- tetragonal SrCaZnN2 (I4mm): HISS unit-cell volume 174.9 Å³, number of atoms in the cell 10, volume per atom 17.49 Å³
- SrNiTeO6 (P63): r2SCAN+U unit-cell volume 249.3 Å³, number of formula units Z 2, volume per atom 13.85 Å³
- tetragonal hafnium oxide: SevenNet-0+D3(BJ) (machine-learned potential) unit-cell volume 66.14 Å³, number of atoms in the cell 6, volume per atom 11.02 Å³
- PbBrF (P4/nmm): vdW-DF2 unit-cell volume (6 atoms) 148.5 Å³
- hexagonal zinc telluride (ZnTe) (P63mc): PBEsol unit-cell volume (8 atoms) 223.5 Å³
- trigonal InAl3N3Sb (P3m1): HSE06 unit-cell volume (8 atoms) 125.6 Å³
- orthorhombic ScTiW (Imma): PBEsol unit-cell volume 220.2 Å³, number of formula units Z 4
- wurtzite cadmium telluride (P63mc): AM05 unit-cell volume (Z = 2) 140.8 Å³
- rhombohedral calcium magnesium tungstate (Ca2MgWO6) (R3): r²SCAN unit-cell volume (hexagonal axes, Z = 3) 349.8 Å³
- orthorhombic NbCo5 (Cmmm): PBEsol unit-cell volume 135.2 Å³, number of atoms in the cell 12
- tetragonal ScIrCoAl (I-4m2): r2SCAN+rVV10 unit-cell volume 111.8 Å³, number of formula units Z 2
- Cu6ZnBi (Pmm2): r²SCAN unit-cell volume 111.1 Å³, number of formula units Z 1
- monoclinic AuCo2NiSn4 (P2/m): PBE unit-cell volume (Z = 1) 152.6 Å³
- monoclinic NaInSTe (Cc): r2SCAN+SOC unit-cell volume (Z = 4) 509.5 Å³
- SrHI (P4/nmm): r²SCAN unit-cell volume 164.1 Å³, number of atoms in the cell 6
- trigonal Cs3KAu2H6 (P-3m1): r2SCAN+rVV10 unit-cell volume 282.7 Å³, number of atoms in the cell 12